## TaCo$_{2}$Ni (Ama2)
r2SCAN results
remark: the magnetic order is undecided
magnetic moment: 0.00 μB/formula unit

## MgTi2Ge2O9 (C2/c)
r2SCAN results
magnetic moment: 0.00 μB/formula unit

## α-UOF$_{4}$
r2SCAN results
magnetic moment: 0.00 μB/formula unit

## Gd2Ag2Cd (P4/mbm)
r2SCAN results
magnetic moment: 15.64 μB/formula unit

## Mn$_{2}$PtSn (F-43m)
HSE06 results
remark: not the ground state
magnetic moment: 9.29 μB/formula unit

## Sc$_{2}$CCl$_{2}$ (R-3m)
optB88-vdW results
magnetic moment: 0.00 μB/formula unit

## PdAu$_{6}$CoIn$_{2}$ (P3m1)
PBE results
remark: not the ground state
magnetic moment: 1.76 μB/formula unit

## GdCoSi$_{2}$ (Cmcm)
r2SCAN results
magnetic moment: 0.00 μB/formula unit